DFT results

BeSi$_{2}$B$_{2}$ (P6$_{3}$mc) by r2SCAN meta-GGA => volume 10.7 Å³ per atom
CaNiZnSi$_{2}$ (I$\bar{4}$m2) by r2SCAN meta-GGA => mean Bader basin volume (Ca) 12.8 Å³, mean Bader basin volume (Ni) 15.3 Å³, mean Bader basin volume (Zn) 14.3 Å³, mean Bader basin volume (Si) 19.1 Å³
Ge substituting for Si at the CoSi$_{2}$(110)/Si(110) interface, 1.59×10¹⁴ per cm² by HSE06 hybrid DFT (remark: the contact is strongly strained; an idealized interface; the same calculation in r2SCAN failed its lab check) => energy relative to the main interface site (in place of Si, in the interior of Si) 0.01 eV, energy relative to the main interface site (in place of Si, in the third atomic layer of Si) 0.00 eV, energy relative to the main interface site (in place of Si, in the second atomic layer of Si) 0.00 eV, energy relative to the main interface site (in place of Si, in the interior of CoSi2) 0.61 eV
ordered CaTe$_{0.75}$Se$_{0.25}$ (Cmmm) by r²SCAN+rVV10 shifted to the HSE06 gap => refractive index at 589 nm (along a) 2.57, refractive index at 589 nm (along b) 2.56, refractive index at 589 nm (along c) 2.57